First-principles data

At the DFT (r2SCAN) level, ZrFe4Pt in F-43m shows an E_above_hull of 116 meV atom⁻¹, a cohesive energy E_c of 5.29 eV per atom, a density of states at the Fermi level of 0.93 per eV per atom, a bare linear specific-heat coefficient γ_b of 13.20 mJ/(mol K²), a density ρ of 10.22 g/cc and a ΔE_f with SOC of -0.284 eV per atom.
According to DFT (r2SCAN), CoFe2Sc6 in Immm, no. 71 has an E_above_hull of 112 meV atom⁻¹, a cohesive energy E_c of 4.27 eV per atom, a density of states at the Fermi level of 0.75 per eV per atom, a bare linear specific-heat coefficient γ_b of 15.84 mJ/(mol K²) and a density ρ of 4.20 g/cc.